HSE06 + SOC predicts that holes in La2B4O9 (P-1) (remark: The holes are so heavy that they may hop rather than move in bands, which the calculation assumes) has a Seebeck coefficient at 600 K (doping 1e+18 per cm³) of 788 μV/K, a Seebeck coefficient at 600 K (doping 1e+19 per cm³) of 590 μV/K, a Seebeck coefficient at 600 K (doping 1e+20 per cm³) of 391 μV/K and a Seebeck coefficient at 600 K (doping 1e+21 per cm³) of 192 μV/K.